Compound; Symmetry; Method; Remark; Result
Cs2Tl2CdF6; C2/m; r²SCAN; -; electron band mass 0.85 m_e
interface of InAsP (P content 31.25%) with InP grown on InP(001); -; HSE06 + SOC; -; "CBO (second layer − the first layer) 0.324 eV; VBO (first layer − the second layer) 0.430 eV; theoretical bandgap of the first layer 0.631 eV; theoretical bandgap of the second layer 1.384 eV"
LaZnSi2; I41/amd; r²SCAN; -; DOS(E_F) 0.32 per eV per atom
amorphous SiCaON (26.3 at.% Si, 14.8 at.% Ca, 41.8 at.% O and 17.1 at.% N); -; r2SCAN+rVV10; a learned potential made the glass; "harmonic specific heat at 100 K 0.264 J/g·K; harmonic specific heat at 150 K 0.415 J/g·K; harmonic specific heat at 200 K 0.537 J/g·K; harmonic specific heat at 250 K 0.636 J/g·K; harmonic specific heat at 300 K 0.717 J/g·K; harmonic specific heat at 400 K 0.834 J/g·K"
GaSc2Zn; P4/mmm, tetragonal; r²SCAN; -; "11 component of the elastic stiffness tensor in Voigt notation 117 GPa; 12 component of the elastic stiffness tensor in Voigt notation 67.3 GPa; 13 component of the elastic stiffness tensor in Voigt notation 67.1 GPa; 33 component of the elastic stiffness tensor in Voigt notation 121 GPa; 44 component of the elastic stiffness tensor in Voigt notation 82.0 GPa; 66 component of the elastic stiffness tensor in Voigt notation 78.5 GPa"
La2N2S; C2/c, monoclinic; r2SCAN + SOC; The undoped crystal's own electrons and holes change the coefficient by 10 μV/K or more up to 10¹⁹ per cm³ at 900 K, and the second set's often at heavier doping and lower temperature too. Those values hang on the gap, and on giving electrons and holes the same relaxation time. r2SCAN usually makes a gap too narrow. HSE06 gives these bands a gap of 1.26 eV; "undoped thermopower at 600 K with ∇T along the direction of best electrical conduction 418 μV K⁻¹; undoped thermopower at 900 K with ∇T along the direction of best electrical conduction 343 μV K⁻¹; Seebeck coefficient α without doping (second most conductive axis, T = 600 K) -501 μV K⁻¹; Seebeck coefficient α without doping (second most conductive axis, T = 900 K) -372 μV K⁻¹; Seebeck coefficient S of the undoped material at 600 K along the principal axis of lowest conductivity -697 μV K⁻¹; Seebeck coefficient S of the undoped material at 900 K along the principal axis of lowest conductivity -499 μV K⁻¹"
CrIrRhV; Pmmm, orthorhombic; r²SCAN; -; theoretical energy gap 0.00 eV
As2InO8Y; I-4m2, tetragonal; r²SCAN; -; maximum polar LO phonon wavenumber 940 cm-1
C4Mo3W; P-6m2, hexagonal; GGA-PBEsol; -; "lowest optical phonon frequency at Γ (imaginary shown as negative) 192.4 cm-1; phonon-limited in-plane resistivity ρ_ab at 300 K 8.054 μΩ·cm; phonon-induced electrical resistivity in the c direction at 300 K 9.314 μΩ·cm; EPC constant λ 0.169; electron mean free path at 300 K 22.93 nm"
Ba3In2; C2/c, monoclinic; r²SCAN; -; "Drude plasma energy ħΩ_p 1.51 eV; Fermi velocity v_F (rms) 2.36 ×10⁵ m/s; ρ_0λ product 55.0 ×10⁻¹⁶ Ω m²; minimum plasma frequency 1.30 eV; plasma frequency along the direction where it is highest 1.67 eV; resistivity scaling figure of merit ρλ for the best axis 46.4 ×10⁻¹⁶ Ω m²"
Br6Ga2Pa; R-3, rhombohedral; r2SCAN+rVV10; -; magnetic moment on the protactinium atom 0.96 μ_B
HfO9Ra3Sn2; P-3m1, trigonal; r²SCAN; -; volume 14.7 Å³/atom